First-principles data

formula, space group, case, functional, result
Hf1 Ir1 Ni1 Pt1, Pmmm, "Ga_Pt, substituted fraction x = 1/8", optPBE-vdW, D(E) averaged from about 0.4 eV below to about 0.4 eV above EF 0.558 states/eV per atom; total magnetic moment per cell 0.020 Bohr magnetons; largest atomic spin magnetic moment 0.002 Bohr magnetons
TiFeIrZn, F-43m, spins tetrahedral, DFT-PBEsol, D(E) averaged from about 0.4 eV below to about 0.4 eV above EF 1.116 states/eV per atom; largest atomic spin magnetic moment 0.503 Bohr magnetons; ΔE vs. the FM-start solution 44.68 meV per Fe atom
Hf1 In6 Mg2 Zr3, I4mm, -, AM05, D(E) averaged from about 0.4 eV below to about 0.4 eV above EF 0.581 states/eV per atom
As4 Cu4 Sr3, P-3m1, "neutral v_As (3-fold site), 33-atom supercell", DFT-PBEsol, D(E) averaged from about 0.4 eV below to about 0.4 eV above EF 0.383 states/eV per atom
Mg15 Si1, P-6m2, "neutral v_Mg (site 4 of 5), 48-atom supercell", DFT (r2SCAN), D(E) averaged from about 0.4 eV below to about 0.4 eV above EF 0.368 states/eV per atom
BaFeAl3, Pm-3m, -, BEEF-vdW, D(E) averaged from about 0.4 eV below to about 0.4 eV above EF 0.400 states/eV per atom
Ga3 Pt4 Si1 Sr2, C222, "Zn_Ga (4-fold site), substituted fraction x = 1/9", optB88-vdW, D(E) averaged from about 0.4 eV below to about 0.4 eV above EF 0.439 states/eV per atom
Sc3SiTe2, C2/m, -, hybrid DFT (HSE06), D(E) averaged from about 0.4 eV below to about 0.4 eV above EF 0.340 states/eV per atom